1. O5PW (C2/c): r2SCAN+U electron density-of-states effective mass 1.7 m₀, 300 K effective density of conduction-band states NC 5.5e+19 cm⁻³, gap to the next-higher conduction band in the same spin channel 0.09 eV, effective mass (holes) 5.1 m₀, density-of-states mass md* for holes 8.5 m₀, effective density of states for holes at T = 300 K 6.2e+20 cm⁻³
2. La4O4Se4Ti (C2/m): r2SCAN shifted to the HSE06 gap static refractive index n(0) 2.52, optical permittivity ε_opt 6.34, index of refraction at 589 nm 3.01, double refraction at long wavelengths 0.387, 589 nm birefringence 1.356, direct optical absorption onset E_onset at 1 μm⁻¹ 1.54 eV
3. Ca5Pt2Ag (I4/mcm): r²SCAN enthalpy of formation -0.69 eV per atom
4. ZnFe2(AsO4)2(OH)2 (P21/c): r2SCAN+U elastic stiffness constant C11 208 GPa, elastic stiffness constant C12 57.4 GPa, elastic stiffness constant C13 89.1 GPa, elastic stiffness constant C22 159 GPa, elastic stiffness constant C23 55.3 GPa, elastic stiffness constant C33 142 GPa
5. Ca3Ga4Ir4 (I-43m): r²SCAN Ca 3d PDOS at EF (states/eV/Ca atom) 0.20, Ir 5d PDOS at EF (states/eV/Ir atom) 0.46, Ga 4s PDOS at EF (states/eV/Ga atom) 0.054, Ga 4p PDOS at EF (states/eV/Ga atom) 0.29
6. Ag3ZnGa6 (P-3m1): r²SCAN Vzz at the Zn nucleus -3.07 ×10²¹ V/m², asymmetry parameter η of the Zn EFG tensor 0.00, absolute value of the nuclear quadrupole coupling constant of zinc 9.05 MHz, highest ν_NQR(Zn) 2.72 MHz
7. CaTi2O4-type magnesium aluminium oxide, missing Al atom: r2SCAN with HSE06 band edges number of unpaired electrons in the -2 charge state 1, number of unpaired electrons in the -3 charge state 0.00
8. Cl6CuK2V (C2): r2SCAN+U+rVV10 effective electron mass at 10° to the a* axis 1.1 m₀, me* along b 6.6 m₀, me* (10° from [001]) 7.4 m₀
9. ClFeLiO4W (P21/m): r2SCAN+U largest sphere-integrated spin magnetic moment 3.40 μ_B
10. Cl5Cs2NbS (I4mm): r2SCAN+rVV10 volume 29.7 Å3/atom
11. CuLiNa2O2 (P42/mnm): r²SCAN absolute value of the nuclear quadrupole coupling constant of lithium 0.647 MHz, highest ν_NQR(Li) 0.324 MHz, Vzz at the Cu nucleus -10.3 ×10²¹ V/m², asymmetry parameter η of the Cu EFG tensor 0.10, absolute value of the nuclear quadrupole coupling constant of copper 54.9 MHz, highest ν_NQR(Cu) 27.5 MHz
12. Ga6ScZr (P4/mmm): r²SCAN ρλ figure of merit along the worst transport axis 14.5 ×10⁻¹⁶ Ω m²